| Compound | Space group | System | Method | Result |
|---|---|---|---|---|
| Sc3ZrAl8(10-11) surface | R3m | terminated by half a layer of Al, with Sc, 3 Al, Sc, Al and Zr beneath | r²SCAN | work function Φ 3.93 eV |
| BaNi2In8O15 | Cmc21 | - | r²SCAN+U | electron band mass 0.25 m₀ |
| Ba3PbMgUO9 | P4/nmm | (001) surface | r²SCAN | surface energy per unit area 0.92 J m-2 |
| HfSnSSe3 | P3m1 | neutral point defect V_Se (site 1 of 6), 36-site supercell | B1WC | calculated largest E_g near the Fermi energy 1.102 eV; calculated occupied-unoccupied gap 1.102 eV |
| SrPdSn | P21/c | - | r²SCAN | V_zz at the Sr nucleus -2.97 ×10²¹ V/m²; quadrupole asymmetry parameter for strontium 0.60; size of the Sr NMR quadrupolar coupling C_Q 21.9 MHz; highest ν_NQR(Sr) 3.54 MHz; V_zz at the Pd nucleus 11.6 ×10²¹ V/m²; quadrupole asymmetry parameter for palladium 0.46 |
| RbAlBiH | P3m1 | - | PBEsol | direction-averaged hole mass m_h (harmonic mean) 0.102 m₀; isotropic shear modulus μ (Hill approximation) 15.06 GPa; VRH Young's modulus 37.40 GPa; single-crystal elastic constant C11 62.82 GPa; single-crystal elastic constant C12 19.75 GPa |
| RuCoAl2 | Cmmm | - | HSE06 | calculated bandgap 0.00 eV |
| MgPt6Sb | Fm-3m | - | r²SCAN | 400–700 nm absorption cross section per volume of a sphere in water in the small-particle limit 10 μm²/μm³; 700–1350 nm absorption cross section per volume of a sphere in water in the small-particle limit 4.7 μm²/μm³ |
| HfTa2C3 | Immm | - | r²SCAN | density 13.87 g/cm³; decomposition energy ΔE_d (compound minus competing phases) 4 meV atom⁻¹; energy of cohesion 8.36 eV per atom; density of states at the Fermi energy 0.26 per eV per atom |
| Ga2AlSe2S2 | P63/mmc | - | r²SCAN+rVV10 | net spin moment 0.00 μB per atom |
| Li3CuNp2S6 | C2/m | - | r²SCAN | Cu 3d orbital occupancy per atom 9.8; normalized first moment of the occupied Cu 3d projected density of states about the VBM -1.23 eV; Np 6d orbital occupancy per atom 2.3; Np 5f orbital occupancy per atom 3.9; normalized first moment of the occupied Np 5f projected density of states about the VBM -1.26 eV; S 3p orbital occupancy per atom 4.7 |
| V3CrIr4 | Cmmm | - | r²SCAN | elastic stiffness C44 207 GPa; elastic stiffness C55 165 GPa; elastic stiffness C66 171 GPa |
| TlPO4 | Cmcm | - | r²SCAN with spin–orbit coupling | conductivity-to-relaxation-time ratio (undoped, a direction, 900 K) 0.00089 ×10¹⁸ per Ω m s; b-axis electrical conductivity per relaxation time σ/τ of the undoped material at 900 K 0.0010 ×10¹⁸ per Ω m s; intrinsic electrical conductivity in the c direction divided by the relaxation time at 900 K 0.0010 ×10¹⁸ per Ω m s |
| Ca2Pt4CuSb3 | P-4m2 | - | r²SCAN | calculated SOC-corrected band gap 0.00 eV |
| TiNi2Si6 | P-3m1 | - | PBEsol | lowest q = 0 optical phonon frequency ν_opt (minus sign if imaginary) 108.5 cm⁻¹ |
| SrRuO3(001) surface | P21/m | O-terminated, with RuO beneath | r²SCAN | outward displacement of the outermost O atoms relative to the slab centre -0.06 Å |